Calculated properties

We ran HSE06 hybrid DFT on Cs3RbTe2 [P-4m2] (+1.5% biaxial strain in the (001) plane) and found that its computed energy band gap is 2.5 eV.
We ran r2SCAN + SOC on conduction electrons in brucite Mg(OH)2 and found that its Seebeck coefficient (1e+18 cm⁻³ doping, 300 K) is -392 μV K⁻¹, its Seebeck coefficient (1e+19 cm⁻³ doping, 300 K) is -203 μV K⁻¹ and its Seebeck coefficient (1e+20 cm⁻³ doping, 300 K) is -63 μV K⁻¹.